Calculated properties

Q: What does r2SCAN give for La3MnInS7 (#173)?
A: The vibrational free energy at 50 K is 32 meV per atom, the vibrational free energy at 100 K is 28 meV per atom, the vibrational free energy at 200 K is 9 meV per atom, the vibrational free energy at 298 K is -21 meV per atom, the vibrational free energy at 600 K is -155 meV per atom and the vibrational free energy at 1000 K is -391 meV per atom.

Task: estimate the r2SCAN result for a substitutionally disordered alloy of AgIn0.5Rh0.5O2 (#166).
Answer: E_form -0.97 eV atom⁻¹

Task: estimate the r2SCAN result for Ti5Pd4P4 (#87).
Answer: DOS at the Fermi level 0.58 per eV per atom

Q: What does HSE06 give for AlRhF6 (#225)?
A: The calculated direct band gap is 3.71 eV and the calculated band gap with SOC is 3.64 eV.

Task: estimate the r2SCAN result for the (001) surface plane of tetragonal Heusler Rh2FeSn (terminated by a half layer of FeSn, with 2 Rh beneath).
Answer: local magnetic moment of the topmost Fe atoms 3.38 Bohr magnetons and local magnetic moment of the topmost Rh atoms 0.53 Bohr magnetons

Q: What does r²SCAN+rVV10 shifted to the HSE06 gap give for C14H14BrN (P-1)?
A: The refractive index at 52° from [001] at a wavelength of 589 nm is 1.73, the n (λ = 589 nm, E at 44° to b) is 1.79 and the refractive index at 589 nm for light polarized at 42° to a is 1.93.

Q: What does r2SCAN give for YTa2Ge2 (#139)?
A: The shortest Ge–Ge distance is 2.47 angstrom, the shortest Ta–Ge distance is 2.67 angstrom and the shortest Y–Ge distance is 3.10 angstrom.

Task: estimate the r2SCAN result for KPaGeO5 (#15).
Answer: V_zz at the K nucleus 2.92 ×10²¹ V/m², asymmetry parameter η of the K EFG tensor 0.84, magnitude of C_Q(K) 4.25 MHz, highest-frequency K NQR line 2.37 MHz, V_zz at the Pa nucleus 37.9 ×10²¹ V/m² and asymmetry parameter η of the Pa EFG tensor 0.32

Q: What does HSE06+SOC give for holes in the valence band of GaZr2(PO4)3 (#167) (remark: The holes are so heavy that they may hop rather than move in bands, which the calculation assumes)?
A: The Seebeck coefficient (1e+18 cm⁻³ doping, 900 K) is 768 uV/K, the Seebeck coefficient (1e+19 cm⁻³ doping, 900 K) is 569 uV/K, the Seebeck coefficient (1e+20 cm⁻³ doping, 900 K) is 370 uV/K and the Seebeck coefficient (1e+21 cm⁻³ doping, 900 K) is 162 uV/K.

Q: What does r²SCAN with HSE06 band edges give for the point defect Cr_Sc in Lu3ScO6 (#148) (Wyckoff position 3a (0, 0, 0)) (remark: Its formation energy is below zero at every Fermi level, so either the crystal takes up this defect in bulk, or a competing phase that would limit it isn't listed)?
A: The charge-state transition level (2+/3+) referenced to the VBM is 0.22 eV, the charge-state transition level (2+/3+) under the CBM is 5.73 eV, the charge-state transition level (1+/2+) referenced to the VBM is 0.91 eV, the charge-state transition level (1+/2+) under the CBM is 5.04 eV, the charge-state transition level (0/1+) referenced to the VBM is 1.94 eV and the charge-state transition level (0/1+) under the CBM is 4.02 eV.

Task: estimate the r²SCAN+U result for Mn3Ta2O8 (I41/a).
Answer: calculated E_gap 2.91 eV

Q: What does r2SCAN give for Sr2NiIrIn4 (#38)?
A: The width of the hyperbolic frequency range is 0.00 eV and the ⟨ε_2^inter⟩ (800–2500 nm) is 33.